| Compound | Symmetry | Method | Remark | Result |
|---|---|---|---|---|
| Ti2MoRh | Fm-3m | OFR2 | - | unit cell volume (Z = 4) 237.1 Å³ |
| rock-salt CdS | Fm-3m | r2SCAN+rVV10 | - | cell volume (8 atoms) 159.9 Å³ |
| orthorhombic AgLiSc2 | Cmcm | PBEsol | - | unit cell volume 311.7 Å³; number of formula units Z 4; volume per atom 19.48 Å³ |
| rhombohedral BrO3Tl | R3m | r2SCANh | - | unit cell volume (hexagonal axes, 15 atoms) 266.2 Å³ |
| orthorhombic CdTe2Zn | Pmm2 | MACE-MPA-0 (machine-learned potential) | - | volume of the unit cell 397.8 Å³; number of formula units Z 3; volume per atom 33.15 Å³ |
| palmierite-type O8P2Sr3 | - | r2SCAN | - | conventional cell volume (hexagonal axes) 498.7 Å³; number of formula units Z 3 |
| bixbyite-type S3Tm2 | - | BLYP | - | volume of the unit cell 2063 Å³; number of atoms in the cell 80; volume per atom 25.79 Å³ |
| monoclinic Nb2O5 | C2/m | PBE+D2 | doubtful: it relaxed to a cell whose proportions differ from the given one's by over 8% | unit cell volume (14 atoms) 236.8 Å³ |